DFT results

| Formula | Space group | Functional | Remark | Energy above competing phases [meV/atom] |
|---|---|---|---|---|
| Cr1 Sn4 Ti1 | #180 | DFT (r2SCAN) | with spin-orbit coupling | 81 |
| Al2 Si1 Te1 | #122 | HSE06+D3 | with spin-orbit coupling | 71 |
| high-pressure clinoenstatite (MgSiO3) | C2/c | r²SCAN+U | - | 9 |
| Al1 Hf1 Li3 O5 | #8 | DFT (r2SCAN) | - | 45 |